With r2SCAN+rVV10, we obtain for C10H8N2O6V2Zn (P-1) an EFG tensor eigenvalue V_zz for Zn of -4.09 ×10²¹ V/m², a Zn quadrupolar asymmetry parameter η_Q of 0.84, a size of the Zn NMR quadrupolar coupling C_Q of 12.1 MHz and a highest Zn NQR frequency of 3.28 MHz. Calculations on the Hf-Rh-Au compound HfRhAu (P4/nmm, #129) with DFT (r2SCAN) yield an EFG tensor eigenvalue V_zz for Hf of 7.73 ×10²¹ V/m², a Hf quadrupolar asymmetry parameter η_Q of 0.00, a size of the Hf NMR quadrupolar coupling C_Q of 630 MHz, a highest Hf NQR frequency of 135 MHz, an EFG tensor eigenvalue V_zz for Rh of -12.0 ×10²¹ V/m² and a Rh quadrupolar asymmetry parameter η_Q of 0.00. Calculations on thallium titanium bromide (TlTi2Br6) (C2/m, #12) with r2SCAN+U+rVV10 yield an EFG tensor eigenvalue V_zz for Tl of -8.60 ×10²¹ V/m², a Tl quadrupolar asymmetry parameter η_Q of 0.28, an EFG tensor eigenvalue V_zz for Ti of 5.01 ×10²¹ V/m², a Ti quadrupolar asymmetry parameter η_Q of 0.66, a size of the Ti NMR quadrupolar coupling C_Q of 29.9 MHz and a highest Ti NQR frequency of 6.11 MHz. Calculations on scandium tin phosphide (Sc2SnP) (R-3m, #166) with DFT (r2SCAN) yield an EFG tensor eigenvalue V_zz for P of 0.26 ×10²¹ V/m² and a P quadrupolar asymmetry parameter η_Q of 0.00. With DFT (r2SCAN), we obtain for yttrium palladium arsenide (YPd4As2) (Cmmm, #65) an EFG tensor eigenvalue V_zz for Y of -5.09 ×10²¹ V/m², an Y quadrupolar asymmetry parameter η_Q of 0.25, an EFG tensor eigenvalue V_zz for As of 13.0 ×10²¹ V/m², an As quadrupolar asymmetry parameter η_Q of 0.11, a size of the As NMR quadrupolar coupling C_Q of 97.5 MHz and a highest As NQR frequency of 48.8 MHz. Calculations on scandium rhodium tin silicide (Sc2Rh5SnSi2) (P4/mbm, #127) with DFT (r2SCAN) yield an EFG tensor eigenvalue V_zz for Sc of 2.38 ×10²¹ V/m², a Sc quadrupolar asymmetry parameter η_Q of 0.22, a size of the Sc NMR quadrupolar coupling C_Q of 12.7 MHz, a highest Sc NQR frequency of 2.70 MHz, an EFG tensor eigenvalue V_zz for Sn of 2.14 ×10²¹ V/m² and a Sn quadrupolar asymmetry parameter η_Q of 0.00. With DFT (r2SCAN), we obtain for YPd2Zn (P63/mmc) an EFG tensor eigenvalue V_zz for Y of -4.73 ×10²¹ V/m², an Y quadrupolar asymmetry parameter η_Q of 0.00, an EFG tensor eigenvalue V_zz for Pd of -1.12 ×10²¹ V/m², a Pd quadrupolar asymmetry parameter η_Q of 0.00, a size of the Pd NMR quadrupolar coupling C_Q of 17.8 MHz and a highest Pd NQR frequency of 5.35 MHz. With DFT (r2SCAN), we obtain for chromium tin selenide (CrSnSe2) (R-3m, #166) an EFG tensor eigenvalue V_zz for Se of 5.43 ×10²¹ V/m² and a Se quadrupolar asymmetry parameter η_Q of 0.60. Calculations on the Ba-Mg-Pd compound BaMg3Pd2 (Cmcm, #63) with DFT (r2SCAN) yield an EFG tensor eigenvalue V_zz for Ba of -8.61 ×10²¹ V/m², a Ba quadrupolar asymmetry parameter η_Q of 0.35, a size of the Ba NMR quadrupolar coupling C_Q of 49.2 MHz, a highest Ba NQR frequency of 25.1 MHz, an EFG tensor eigenvalue V_zz for Pd of -9.00 ×10²¹ V/m² and a Pd quadrupolar asymmetry parameter η_Q of 0.03. With r2SCAN+rVV10, we obtain for Sc6Bi3Sb2Te (C2/m) an EFG tensor eigenvalue V_zz for Sb of -0.45 ×10²¹ V/m², a Sb quadrupolar asymmetry parameter η_Q of 0.29, a size of the Sb NMR quadrupolar coupling C_Q of 5.91 MHz, a highest Sb NQR frequency of 1.74 MHz, an EFG tensor eigenvalue V_zz for Te of -1.13 ×10²¹ V/m² and a Te quadrupolar asymmetry parameter η_Q of 0.71. Calculations on potassium cadmium plutonium bromide (KCdPuBr6) (P-31c, #163) with r2SCAN+U yield an EFG tensor eigenvalue V_zz for Br of -13.0 ×10²¹ V/m², a Br quadrupolar asymmetry parameter η_Q of 0.55, a size of the Br NMR quadrupolar coupling C_Q of 97.3 MHz and a highest Br NQR frequency of 51.0 MHz. Calculations on BaAgAuGeS4 (C2) with r2SCAN+rVV10 yield an EFG tensor eigenvalue V_zz for Ag of -16.5 ×10²¹ V/m², an Ag quadrupolar asymmetry parameter η_Q of 0.14, an EFG tensor eigenvalue V_zz for Ba of 6.78 ×10²¹ V/m², a Ba quadrupolar asymmetry parameter η_Q of 0.38, a size of the Ba NMR quadrupolar coupling C_Q of 38.7 MHz and a highest Ba NQR frequency of 19.8 MHz.